Computed values

With AMSET without the carriers' screening of phonons (r²SCAN's bands fitted to HSE06's, with spin-orbit coupling), we obtain for CdAs (space group Pbca, No. 61) (temperature: 300, bands: hse06, carriers: holes, doping: 19) a hole mobility at 300 K (AMSET) of 119 cm2/V·s, an AMSET hole mobility along the second-best axis at 300 K of 104 cm2/V·s, a fraction of hole scattering due to polar phonons in the pure crystal at 300 K of 99 %, an inverse hole lifetime due to polar phonons in the impurity-free crystal at 300 K of 41.1 per ps, a hole mobility at p = 10¹⁹ cm⁻³ and 300 K (AMSET) of 97 cm2/V·s and a σ (p = 10¹⁹ cm⁻³, 300 K, AMSET) of 155 S/cm.